DFT results

Task: estimate the r²SCAN result for tetragonal lanthanum orthovanadate (#141).
Answer: unit-cell volume (24 atoms) 364.7 Å³ and volume per atom 15.20 Å³

Q: What does r²SCAN give for Ti4C2SbTe (P-6m2)?
A: The unit cell volume (Z = 1) is 120.2 Å³ and the volume per atom is 15.03 Å³.

Q: What does r²SCAN give for TiCrSi4 (#22)?
A: The unit cell volume is 309.8 Å³ and the number of atoms in the cell is 24.

Task: estimate the HSE12 result for Y3Sc2AlN6 (#123).
Answer: volume of the conventional unit cell 151.7 Å³ and number of formula units Z 1

Task: estimate the LDA result for Ge4SSeTe2 (#12).
Answer: unit cell volume 355.7 Å³ and number of formula units Z 2

Q: What does r²SCAN give for Ti8In (I4/mmm)?
A: The cell volume V is 318.7 Å³ and the number of atoms in the cell is 18.

Task: estimate the HSE06 result for Mn5Se2S3 (#160).
Answer: volume of the unit cell (hexagonal axes) 706.8 Å³ and number of formula units Z 3

Task: estimate the r2SCAN+rVV10 result for Ti5MnRh4 (P4/mmm).
Answer: conventional cell volume (10 atoms) 142.4 Å³

Task: estimate the MACE-MPA-0 (machine-learned potential) result for FeInO3 (#155) (remark: not the ground state).
Answer: unit cell volume (hexagonal axes, 30 atoms) 358.2 Å³ and volume per atom 11.94 Å³

Q: What does HSE06 give for Mg5Cu3 (#65)?
A: The conventional cell volume (Z = 2) is 276.4 Å³.

Q: What does MS0 give for Ta3NbCo2 (#42)?
A: The cell volume V is 360.6 Å³ and the number of formula units Z is 4.

Q: What does r²SCAN give for B2 TiCo?
A: The conventional cell volume is 26.69 Å³ and the number of formula units Z is 1.

Task: estimate the r2SCAN+D4 result for Rh2TiSn (#139).
Answer: cell volume V (Z = 2) 123.0 Å³

Task: estimate the r²SCAN result for Ca2MoAgO6 (#12).
Answer: unit cell volume 260.5 Å³ and number of formula units Z 2

Task: estimate the HSE06 result for ZnGeP2 (C222).
Answer: volume of the unit cell 160.5 Å³, number of formula units Z 2 and volume per atom 20.07 Å³

Task: estimate the r²SCAN result for Lu3Sc3Ru4Al2 (#139).
Answer: cell volume V 443.2 Å³, number of atoms in the cell 24 and volume per atom 18.47 Å³